r²SCAN gives IrCo4Sc5 (P4/mmm) a total magnetic moment per atom of 0.00 Bohr magnetons per atom.
r²SCAN predicts that AuPd3Co (Cm) has a total magnetic moment per atom of 0.55 Bohr magnetons per atom.
r²SCAN gives Zr3AuZn3 (Imm2) a total magnetic moment per atom of 0.21 Bohr magnetons per atom.
r²SCAN gives Pt2EuLaGe4 (Amm2) a total magnetic moment per atom of 0.00 Bohr magnetons per atom.